First-principles data

At the DFT-HSE06 level, La4Mg3W3O18 (P-1) shows a unit cell volume (28 atoms) of 363.4 Å³.
According to DFT-PBEsol, MgPb2SnSe4 (C2/m) has a volume of the conventional unit cell of 415.0 Å³, a number of atoms in the cell of 16 and a volume per atom of 25.94 Å³.